Calculations on tetragonal scandium palladium antimonide ScPd5Sb [No. 123] with mBEEF yield a unit cell volume of 118.3 Å³ and a number of atoms in the cell of 7.